r2SCAN meta-GGA gives Ag<sub>5</sub>Ca<sub>3</sub> [P-62m] a free-carrier plasma frequency of 5.07 eV, a Fermi-surface rms average of v<sub>F</sub> of 8.08 ×10⁵ m/s, a figure of merit ρ<sub>0λ</sub> of 16.2 ×10⁻¹⁶ Ω m², a minimum plasma frequency of 4.86 eV, a maximum plasma frequency of 5.17 eV and a ρ<sub>0λ</sub> along the best axis of 15.2 ×10⁻¹⁶ Ω m².
r2SCAN meta-GGA predicts that Co<sub>2</sub>Fe<sub>5</sub> [R-3m] has a free-carrier plasma frequency of 6.19 eV, a Fermi-surface rms average of v<sub>F</sub> of 7.82 ×10⁵ m/s, a figure of merit ρ<sub>0λ</sub> of 11.7 ×10⁻¹⁶ Ω m², a minimum plasma frequency of 5.99 eV, a maximum plasma frequency of 6.30 eV and a ρ<sub>0λ</sub> along the best axis of 11.1 ×10⁻¹⁶ Ω m².
r2SCAN meta-GGA gives Co<sub>9</sub>Mg<sub>2</sub>Sc [R-3m] a free-carrier plasma frequency of 4.21 eV, a Fermi-surface rms average of v<sub>F</sub> of 3.58 ×10⁵ m/s, a figure of merit ρ<sub>0λ</sub> of 13.3 ×10⁻¹⁶ Ω m², a minimum plasma frequency of 3.86 eV, a maximum plasma frequency of 4.38 eV and a ρ<sub>0λ</sub> along the best axis of 11.9 ×10⁻¹⁶ Ω m².
r2SCAN meta-GGA gives Mo2FeB2 [P4/mbm] a free-carrier plasma frequency of 3.95 eV, a Fermi-surface rms average of v<sub>F</sub> of 4.07 ×10⁵ m/s, a figure of merit ρ<sub>0λ</sub> of 13.7 ×10⁻¹⁶ Ω m², a minimum plasma frequency of 3.87 eV, a maximum plasma frequency of 3.99 eV and a ρ<sub>0λ</sub> along the best axis of 13.2 ×10⁻¹⁶ Ω m².
r2SCAN meta-GGA predicts that La2Cu4Zn3In [P-4m2] has a free-carrier plasma frequency of 3.98 eV, a Fermi-surface rms average of v<sub>F</sub> of 4.33 ×10⁵ m/s, a figure of merit ρ<sub>0λ</sub> of 14.7 ×10⁻¹⁶ Ω m², a minimum plasma frequency of 3.29 eV, a maximum plasma frequency of 4.28 eV and a ρ<sub>0λ</sub> along the best axis of 12.3 ×10⁻¹⁶ Ω m².
r2SCAN meta-GGA predicts that ordered ScSe<sub>0.25</sub>S<sub>0.75</sub> [Cmmm] has a free-carrier plasma frequency of 3.97 eV, a Fermi-surface rms average of v<sub>F</sub> of 4.88 ×10⁵ m/s, a figure of merit ρ<sub>0λ</sub> of 16.3 ×10⁻¹⁶ Ω m², a minimum plasma frequency of 3.29 eV, a maximum plasma frequency of 4.67 eV and a ρ<sub>0λ</sub> along the best axis of 12.6 ×10⁻¹⁶ Ω m².
r2SCAN meta-GGA predicts that AgIrMg<sub>2</sub> [P4/mmm] has a free-carrier plasma frequency of 6.10 eV, a Fermi-surface rms average of v<sub>F</sub> of 9.09 ×10⁵ m/s, a figure of merit ρ<sub>0λ</sub> of 12.4 ×10⁻¹⁶ Ω m², a minimum plasma frequency of 5.71 eV, a maximum plasma frequency of 6.82 eV and a ρ<sub>0λ</sub> along the best axis of 9.87 ×10⁻¹⁶ Ω m².
r2SCAN meta-GGA predicts that Ni<sub>2</sub>P<sub>2</sub>Zr [P-3m1] has a free-carrier plasma frequency of 4.03 eV, a Fermi-surface rms average of v<sub>F</sub> of 4.04 ×10⁵ m/s, a figure of merit ρ<sub>0λ</sub> of 14.2 ×10⁻¹⁶ Ω m², a minimum plasma frequency of 3.84 eV, a maximum plasma frequency of 4.40 eV and a ρ<sub>0λ</sub> along the best axis of 12.7 ×10⁻¹⁶ Ω m².
r2SCAN meta-GGA gives Ca<sub>3</sub>Co<sub>8</sub>LaP<sub>8</sub> [P4/mmm] a free-carrier plasma frequency of 3.74 eV, a Fermi-surface rms average of v<sub>F</sub> of 3.89 ×10⁵ m/s, a figure of merit ρ<sub>0λ</sub> of 14.9 ×10⁻¹⁶ Ω m², a minimum plasma frequency of 3.41 eV, a maximum plasma frequency of 3.90 eV and a ρ<sub>0λ</sub> along the best axis of 13.6 ×10⁻¹⁶ Ω m².
r²SCAN+rVV10 predicts that BiSc3Te2 [I4/mmm] has a free-carrier plasma frequency of 4.34 eV, a Fermi-surface rms average of v<sub>F</sub> of 5.48 ×10⁵ m/s, a figure of merit ρ<sub>0λ</sub> of 15.0 ×10⁻¹⁶ Ω m², a minimum plasma frequency of 4.33 eV, a maximum plasma frequency of 4.35 eV and a ρ<sub>0λ</sub> along the best axis of 14.9 ×10⁻¹⁶ Ω m².
r2SCAN meta-GGA predicts that BaGeRhZn<sub>2</sub> [P4/mmm] has a free-carrier plasma frequency of 3.38 eV, a Fermi-surface rms average of v<sub>F</sub> of 4.08 ×10⁵ m/s, a figure of merit ρ<sub>0λ</sub> of 19.3 ×10⁻¹⁶ Ω m², a minimum plasma frequency of 3.06 eV, a maximum plasma frequency of 3.95 eV and a ρ<sub>0λ</sub> along the best axis of 15.1 ×10⁻¹⁶ Ω m².
r2SCAN meta-GGA predicts that Al<sub>7</sub>In<sub>6</sub> [R-3m] has a free-carrier plasma frequency of 8.78 eV, a Fermi-surface rms average of v<sub>F</sub> of 12.1 ×10⁵ m/s, a figure of merit ρ<sub>0λ</sub> of 8.04 ×10⁻¹⁶ Ω m², a minimum plasma frequency of 8.55 eV, a maximum plasma frequency of 8.90 eV and a ρ<sub>0λ</sub> along the best axis of 7.92 ×10⁻¹⁶ Ω m².
r2SCAN meta-GGA gives Nb2Cr4Ga3C3 [C2/c] a free-carrier plasma frequency of 1.91 eV, a Fermi-surface rms average of v<sub>F</sub> of 1.64 ×10⁵ m/s, a figure of merit ρ<sub>0λ</sub> of 23.8 ×10⁻¹⁶ Ω m², a minimum plasma frequency of 1.33 eV, a maximum plasma frequency of 2.17 eV and a ρ<sub>0λ</sub> along the best axis of 19.0 ×10⁻¹⁶ Ω m².
r2SCAN meta-GGA predicts that Ag<sub>2</sub>AlGa<sub>8</sub> [C2/m] has a free-carrier plasma frequency of 5.32 eV, a Fermi-surface rms average of v<sub>F</sub> of 8.49 ×10⁵ m/s, a figure of merit ρ<sub>0λ</sub> of 15.7 ×10⁻¹⁶ Ω m², a minimum plasma frequency of 4.68 eV, a maximum plasma frequency of 6.19 eV and a ρ<sub>0λ</sub> along the best axis of 11.8 ×10⁻¹⁶ Ω m².
r2SCAN meta-GGA predicts that ordered Ta<sub>0.5</sub>Nb<sub>2.5</sub>C<sub>2</sub> [C2/m] has a free-carrier plasma frequency of 3.19 eV, a Fermi-surface rms average of v<sub>F</sub> of 4.30 ×10⁵ m/s, a figure of merit ρ<sub>0λ</sub> of 22.3 ×10⁻¹⁶ Ω m², a minimum plasma frequency of 2.34 eV, a maximum plasma frequency of 3.67 eV and a ρ<sub>0λ</sub> along the best axis of 17.4 ×10⁻¹⁶ Ω m².
r2SCAN meta-GGA predicts that Ti2RhGa [F-43m] has a free-carrier plasma frequency of 2.60 eV, a Fermi-surface rms average of v<sub>F</sub> of 2.57 ×10⁵ m/s, a figure of merit ρ<sub>0λ</sub> of 21.1 ×10⁻¹⁶ Ω m² and a degree of spin polarization of the current of 85 %.
r2SCAN meta-GGA gives CuSc6Se3S2 [C2/m] a free-carrier plasma frequency of 2.50 eV, a Fermi-surface rms average of v<sub>F</sub> of 3.80 ×10⁵ m/s, a figure of merit ρ<sub>0λ</sub> of 30.9 ×10⁻¹⁶ Ω m², a minimum plasma frequency of 2.42 eV, a maximum plasma frequency of 2.60 eV and a ρ<sub>0λ</sub> along the best axis of 28.7 ×10⁻¹⁶ Ω m².
r2SCAN meta-GGA predicts that FeHfSc<sub>2</sub> [Cmcm] has a free-carrier plasma frequency of 2.25 eV, a Fermi-surface rms average of v<sub>F</sub> of 2.19 ×10⁵ m/s, a figure of merit ρ<sub>0λ</sub> of 23.1 ×10⁻¹⁶ Ω m², a minimum plasma frequency of 1.70 eV, a maximum plasma frequency of 2.89 eV and a ρ<sub>0λ</sub> along the best axis of 14.8 ×10⁻¹⁶ Ω m².
r2SCAN meta-GGA predicts that TiTaPdCu [P4mm] has a free-carrier plasma frequency of 4.29 eV, a Fermi-surface rms average of v<sub>F</sub> of 4.49 ×10⁵ m/s, a figure of merit ρ<sub>0λ</sub> of 12.4 ×10⁻¹⁶ Ω m², a minimum plasma frequency of 3.29 eV, a maximum plasma frequency of 4.71 eV and a ρ<sub>0λ</sub> along the best axis of 10.3 ×10⁻¹⁶ Ω m².
r2SCAN meta-GGA predicts that InPd<sub>5</sub>Y<sub>12</sub> [Immm] has a free-carrier plasma frequency of 1.61 eV, a Fermi-surface rms average of v<sub>F</sub> of 1.87 ×10⁵ m/s, a figure of merit ρ<sub>0λ</sub> of 38.8 ×10⁻¹⁶ Ω m², a minimum plasma frequency of 1.44 eV, a maximum plasma frequency of 1.83 eV and a ρ<sub>0λ</sub> along the best axis of 32.7 ×10⁻¹⁶ Ω m².
r2SCAN meta-GGA predicts that MgP<sub>2</sub>Pd<sub>5</sub> [Immm] has a free-carrier plasma frequency of 4.24 eV, a Fermi-surface rms average of v<sub>F</sub> of 5.41 ×10⁵ m/s, a figure of merit ρ<sub>0λ</sub> of 15.6 ×10⁻¹⁶ Ω m², a minimum plasma frequency of 3.82 eV, a maximum plasma frequency of 4.64 eV and a ρ<sub>0λ</sub> along the best axis of 13.7 ×10⁻¹⁶ Ω m².
r2SCAN meta-GGA predicts that SeZr<sub>2</sub> [C2/m] has a free-carrier plasma frequency of 1.98 eV, a Fermi-surface rms average of v<sub>F</sub> of 2.10 ×10⁵ m/s, a figure of merit ρ<sub>0λ</sub> of 30.8 ×10⁻¹⁶ Ω m², a minimum plasma frequency of 1.42 eV, a maximum plasma frequency of 2.58 eV and a ρ<sub>0λ</sub> along the best axis of 20.3 ×10⁻¹⁶ Ω m².
r2SCAN meta-GGA predicts that CGeHf<sub>3</sub>N [P-3m1] has a free-carrier plasma frequency of 4.08 eV, a Fermi-surface rms average of v<sub>F</sub> of 5.80 ×10⁵ m/s, a figure of merit ρ<sub>0λ</sub> of 18.9 ×10⁻¹⁶ Ω m², a minimum plasma frequency of 3.68 eV, a maximum plasma frequency of 4.26 eV and a ρ<sub>0λ</sub> along the best axis of 17.6 ×10⁻¹⁶ Ω m².
r2SCAN meta-GGA predicts that Dy<sub>4</sub>Ga<sub>12</sub>Ni [Im-3m] has a free-carrier plasma frequency of 3.32 eV, a Fermi-surface rms average of v<sub>F</sub> of 6.27 ×10⁵ m/s and a figure of merit ρ<sub>0λ</sub> of 30.3 ×10⁻¹⁶ Ω m².
r2SCAN meta-GGA predicts that Ag<sub>8</sub>Mg<sub>3</sub> [C2/m] has a free-carrier plasma frequency of 7.90 eV, a Fermi-surface rms average of v<sub>F</sub> of 12.3 ×10⁵ m/s, a figure of merit ρ<sub>0λ</sub> of 9.96 ×10⁻¹⁶ Ω m², a minimum plasma frequency of 7.35 eV, a maximum plasma frequency of 8.57 eV and a ρ<sub>0λ</sub> along the best axis of 8.65 ×10⁻¹⁶ Ω m².
r2SCAN meta-GGA gives Ti5Ir4Pt [P4/mmm] a free-carrier plasma frequency of 4.51 eV, a Fermi-surface rms average of v<sub>F</sub> of 3.81 ×10⁵ m/s, a figure of merit ρ<sub>0λ</sub> of 10.1 ×10⁻¹⁶ Ω m², a minimum plasma frequency of 3.92 eV, a maximum plasma frequency of 4.78 eV and a ρ<sub>0λ</sub> along the best axis of 8.69 ×10⁻¹⁶ Ω m².
r2SCAN meta-GGA gives CoRu<sub>3</sub>Y<sub>2</sub> [R-3m] a free-carrier plasma frequency of 3.78 eV, a Fermi-surface rms average of v<sub>F</sub> of 3.76 ×10⁵ m/s, a figure of merit ρ<sub>0λ</sub> of 14.6 ×10⁻¹⁶ Ω m², a minimum plasma frequency of 2.48 eV, a maximum plasma frequency of 4.28 eV and a ρ<sub>0λ</sub> along the best axis of 11.8 ×10⁻¹⁶ Ω m².
r2SCAN meta-GGA gives SrPt8P2 [C2/m] a free-carrier plasma frequency of 3.78 eV, a Fermi-surface rms average of v<sub>F</sub> of 4.68 ×10⁵ m/s, a figure of merit ρ<sub>0λ</sub> of 17.4 ×10⁻¹⁶ Ω m², a minimum plasma frequency of 2.94 eV, a maximum plasma frequency of 4.24 eV and a ρ<sub>0λ</sub> along the best axis of 13.9 ×10⁻¹⁶ Ω m².
r2SCAN meta-GGA predicts that YNi2Al5 [I4/mmm] has a free-carrier plasma frequency of 5.43 eV, a Fermi-surface rms average of v<sub>F</sub> of 7.18 ×10⁵ m/s, a figure of merit ρ<sub>0λ</sub> of 12.3 ×10⁻¹⁶ Ω m², a minimum plasma frequency of 4.42 eV, a maximum plasma frequency of 5.87 eV and a ρ<sub>0λ</sub> along the best axis of 10.5 ×10⁻¹⁶ Ω m².
r2SCAN meta-GGA predicts that La3RhAl3Si2 [P-62m] has a free-carrier plasma frequency of 2.56 eV, a Fermi-surface rms average of v<sub>F</sub> of 4.12 ×10⁵ m/s, a figure of merit ρ<sub>0λ</sub> of 31.7 ×10⁻¹⁶ Ω m², a minimum plasma frequency of 2.31 eV, a maximum plasma frequency of 3.00 eV and a ρ<sub>0λ</sub> along the best axis of 21.0 ×10⁻¹⁶ Ω m².
r2SCAN meta-GGA predicts that MgMnCo2C [P4/mmm] has a free-carrier plasma frequency of 2.66 eV, a Fermi-surface rms average of v<sub>F</sub> of 2.89 ×10⁵ m/s, a figure of merit ρ<sub>0λ</sub> of 21.7 ×10⁻¹⁶ Ω m², a minimum plasma frequency of 2.65 eV, a maximum plasma frequency of 2.67 eV and a ρ<sub>0λ</sub> along the best axis of 21.7 ×10⁻¹⁶ Ω m².
r2SCAN meta-GGA gives MgZn4Bi [F-43m] a free-carrier plasma frequency of 7.46 eV, a Fermi-surface rms average of v<sub>F</sub> of 10.8 ×10⁵ m/s and a figure of merit ρ<sub>0λ</sub> of 10.1 ×10⁻¹⁶ Ω m².